First-principles data

When orthorhombic BaYAgTe3 in Cmcm is calculated with r²SCAN+rVV10, the occupied Te 5s band centre relative to the VBM is -10.80 eV, the Te 5p PDOS per atom integrated over occupied states is 4.9 and the occupied Te 5p band centre relative to the VBM is -2.29 eV.
When Rb3NpS4 in P2/c is calculated with r²SCAN+rVV10, the occupied S 3p band centre relative to the VBM is -1.63 eV.
When monoclinic TlAuI2Cl2 in C2/c is calculated with r²SCAN+rVV10, the occupied I 5p band centre relative to the VBM is -1.55 eV, the Cl 3p PDOS per atom integrated over occupied states is 5.4 and the occupied Cl 3p band centre relative to the VBM is -2.48 eV.
We ran r²SCAN+rVV10 on trigonal TlCdAsCl6 in P312 and found that its occupied As 4s band centre relative to the VBM is -9.38 eV, its As 4p PDOS per atom integrated over occupied states is 2.2, its Cl 3p PDOS per atom integrated over occupied states is 5.5 and its occupied Cl 3p band centre relative to the VBM is -2.44 eV.
We ran r²SCAN+rVV10 on orthorhombic Cs2MnNbSe4 in Fddd and found that its occupied Se 4p band centre relative to the VBM is -3.19 eV.
When monoclinic Rb2Sn2S5 in C2/c is calculated with r²SCAN+rVV10, the occupied S 3p band centre relative to the VBM is -1.63 eV.
When Na2ZnSn2S6 in Fdd2 is calculated with r²SCAN+rVV10, the occupied S 3p band centre relative to the VBM is -1.69 eV.